Computed values

formula & symmetry & functional & result \\
\hline
β-mercury sulfide & F-43m & Stillinger-Weber (force field) & unit cell volume (8 atoms) 201.0 Å³; volume per atom 25.13 Å³ \\
Sr₃Sn₂O₇ & Cmcm & rigid-ion Morse (force field) & unit cell volume (48 atoms) 689.8 Å³ \\
ZnGa₂Se₃Te & P1 & DFT-r2SCAN & unit cell volume (7 atoms) 181.2 Å³; volume per atom 25.88 Å³ \\
Ga₂ZnN & Cmcm & PET-OMat-S (machine-learned potential) & unit cell volume (16 atoms) 227.2 Å³; volume per atom 14.20 Å³ \\